Simulation summary

We ran r²SCAN+rVV10 on MgBe4Se4S (R3m) and found that its net magnetic moment is 0.00 μB/formula unit.
We ran r²SCAN+rVV10 on Ge3As4Te2 (P-3m1) and found that its net moment is 0.00 μB/formula unit.